First-principles data

| crystal | case | method | S (600 K, doping 1e+18 cm⁻³) [μV/K] | S (600 K, doping 1e+19 cm⁻³) [μV/K] | S (600 K, doping 1e+20 cm⁻³) [μV/K] | S (600 K, doping 1e+21 cm⁻³) [μV/K] |
|---|---|---|---|---|---|---|
| cubic CsK2Sb | electrons in the conduction band | r2SCAN+SOC | -567 | -370 | -184 | -59 |